[r2SCAN with HSE06 band edges] half-Heusler titanium cobalt antimonide, Te atom occupying a Sb lattice site, in the growth regime where the defect forms most readily (remark: further charges may be stable): formation energy with Fermi level at valence band top (charge +1) = -1.02 eV, formation energy with Fermi level at valence band top (charge 0) = 0.36 eV
[r2SCAN with HSE06 band edges] SnSrS3 (space group Pnma, No. 62), Mn atom occupying a Sn lattice site, in the growth regime where the defect forms most readily (remark: further charges may be stable): formation energy with Fermi level at valence band top (charge -1) = 1.51 eV
[r2SCAN with HSE06 band edges] Na3OCl (space group Pm-3m, No. 221), Ca atom occupying a Na lattice site, in the growth regime where the defect forms most readily (remark: further charges may be stable): formation energy with Fermi level at valence band top (charge +1) = -1.65 eV, formation energy with Fermi level at valence band top (charge 0) = 1.90 eV
[r2SCAN+rVV10 with HSE06 band edges] Cs2Te3 (space group Cmc21, No. 36), As atom occupying a Te lattice site, Wyckoff position 4a at (0, 0.28, 0.65), chemical potentials most favourable to the defect: formation energy with Fermi level at valence band top (charge +1) = 0.33 eV, formation energy with Fermi level at valence band top (charge 0) = 0.49 eV, formation energy with Fermi level at valence band top (charge -1) = 1.62 eV
[r2SCAN with HSE06 band edges] 3C-silicon carbide (space group F-43m, No. 216), Ni atom occupying a C lattice site, in the growth regime where the defect forms most readily: formation energy with Fermi level at valence band top (charge +2) = 1.80 eV, formation energy with Fermi level at valence band top (charge 0) = 5.50 eV, formation energy with Fermi level at valence band top (charge -1) = 8.25 eV
[r2SCAN with HSE06 band edges] LiNbO3-type magnesium metastannate, native Mg interstitial, in the growth regime where the defect forms most readily (remark: further charges may be stable): formation energy with Fermi level at valence band top (charge +2) = -4.08 eV, formation energy with Fermi level at valence band top (charge +1) = -0.09 eV, formation energy with Fermi level at valence band top (charge 0) = 4.01 eV
[r2SCAN with HSE06 band edges] GaZnON (space group Pca21, No. 29), O-on-N antisite, Δμ from equilibrium with the host's decomposition products: formation energy with Fermi level at valence band top (charge +1) = -1.85 eV
[r2SCAN+rVV10 with HSE06 band edges] galena (PbS) (space group Fm-3m), S vacancy, in the growth that favours it most (remark: further charges may be stable): formation energy with Fermi level at valence band top (charge +2) = -0.07 eV, formation energy with Fermi level at valence band top (charge +1) = 0.59 eV, formation energy with Fermi level at valence band top (charge 0) = 1.22 eV
[r2SCAN+rVV10 with HSE06 band edges] Ca5Al2Sb6 (space group Pbam), Ca vacancy, site 4g at 0.17 0.51 0, in the growth that favours it most (remark: further charges may be stable): formation energy with Fermi level at valence band top (charge -2) = 1.74 eV
[r2SCAN with HSE06 band edges] Ba4B2ON4 (space group Cmce, No. 64), C atom occupying an O lattice site, in the growth regime where the defect forms most readily: formation energy with Fermi level at valence band top (charge 0) = 3.41 eV, formation energy with Fermi level at valence band top (charge -1) = 5.90 eV, formation energy with Fermi level at valence band top (charge -2) = 9.16 eV
[r2SCAN with HSE06 band edges] CaSiB2O6 (space group R-3, No. 148), Be atom occupying a B lattice site, in the growth regime where the defect forms most readily (remark: further charges may be stable): formation energy with Fermi level at valence band top (charge +2) = 0.98 eV, formation energy with Fermi level at valence band top (charge +1) = 1.61 eV, formation energy with Fermi level at valence band top (charge 0) = 2.06 eV, formation energy with Fermi level at valence band top (charge -1) = 4.29 eV
[r2SCAN+rVV10 with HSE06 band edges] ordered Mg0.5Zn0.5Te (space group P-4m2, No. 115), vacant Te site, in the growth regime where the defect forms most readily (remark: further charges may be stable): formation energy with Fermi level at valence band top (charge +2) = 0.17 eV, formation energy with Fermi level at valence band top (charge +1) = 1.45 eV, formation energy with Fermi level at valence band top (charge 0) = 2.49 eV, formation energy with Fermi level at valence band top (charge -1) = 4.70 eV, formation energy with Fermi level at valence band top (charge -2) = 6.77 eV, formation energy with Fermi level at valence band top (charge -3) = 9.95 eV